When Bi3RuTi2O9 [P-3m1] is calculated with GGA-PBEsol, the cell volume V (Z = 1) is 182.4 Å³.

When TaRe3 [P4/nmm] is calculated with HSE, the cell volume V is 123.7 Å³ and the number of formula units Z is 2.